Simulation summary

ZrGe2O6 (R3)
functional: r²SCAN
unit-cell volume (hexagonal axes, 27 atoms): 306.4 Å³

Ag2Sc3AsTe4 (R-3m)
functional: r2SCAN+rVV10
conventional cell volume (hexagonal axes): 741.0 Å³
number of atoms in the cell: 30

NbCuZn (P-6m2)
functional: r²SCAN
unit cell volume: 43.18 Å³
number of formula units Z: 1
volume per atom: 14.39 Å³

MgScV2N (P4/mmm)
functional: optB88-vdW
conventional cell volume: 71.70 Å³
number of atoms in the cell: 5
volume per atom: 14.34 Å³

B11 TiAu (P4/nmm)
functional: PBE
unit cell volume: 68.93 Å³
number of atoms in the cell: 4

MgZn5O6 (P-3m1)
functional: rigid-ion Morse (force field)
unit cell volume (12 atoms): 109.6 Å³
volume per atom: 9.130 Å³

Zn4BeO5 (P21/c)
functional: r²SCAN
cell volume V (Z = 4): 441.6 Å³
volume per atom: 11.04 Å³

MgCd3Se4 (P-43m)
functional: LDA
unit cell volume: 212.6 Å³
number of formula units Z: 1

CuCo2O4 (P21/c)
functional: r2SCAN+U
unit-cell volume (Z = 4): 253.7 Å³

B2NAs (P-6m2)
functional: rev-vdW-DF2
volume of the unit cell (4 atoms): 58.42 Å³

SrCd4Ge3 (P4/mmm)
functional: optB88-vdW
volume of the unit cell (8 atoms): 197.0 Å³
volume per atom: 24.62 Å³

Na3AgCdOF4 (P4mm)
functional: r²SCAN
unit cell volume: 258.6 Å³
number of formula units Z: 2

CsK2AgO2 (I4/mmm)
functional: r2SCAN+rVV10
cell volume (12 atoms): 277.8 Å³

CuNi4O5 (C2/m)
functional: r2SCAN+U
volume of the conventional unit cell: 185.6 Å³
number of formula units Z: 2

famatinite Ga3AlAs4
functional: PBEsol
unit cell volume: 368.2 Å³
number of formula units Z: 2
volume per atom: 23.02 Å³

YAuTe2 (Cm)
functional: r2SCAN+rVV10
volume of the unit cell (Z = 4): 477.6 Å³

TaNb3Bi4 (Pmm2)
functional: PBE+rVV10L
cell volume V: 184.7 Å³
number of formula units Z: 1

MoCo3 (Pmmn)
functional: SevenNet-0 (machine-learned potential)
cell volume V: 92.80 Å³
number of formula units Z: 2
volume per atom: 11.60 Å³

La2Rh4FeAs3 (P-4m2)
functional: PBEsol
unit cell volume (10 atoms): 177.3 Å³

TiNb2Al (P4/mmm)
functional: r²SCAN
unit cell volume: 68.14 Å³
number of atoms in the cell: 4

LaLuScMg3 (I4/mmm)
functional: HISS
conventional cell volume (24 atoms): 653.4 Å³

Gd3WO6Cl3 (P63/m)
functional: r²SCAN
volume of the conventional unit cell (Z = 2): 382.7 Å³

K4P3Br3 (Cm)
functional: PBE
unit-cell volume (Z = 2): 847.5 Å³

La4Cu3Au (Pmm2)
functional: r²SCAN
volume of the unit cell: 206.6 Å³
number of atoms in the cell: 8